First-principles data

zinc-blende BeS (space group F-43m), S 2p core level, reference: 2H-TaS2, in space group 194 by r2SCAN → binding energy from the valence band top 160.91 eV, binding energy shift 0.10 eV, initial state part of the shift -1.10 eV, screening part of the shift 1.20 eV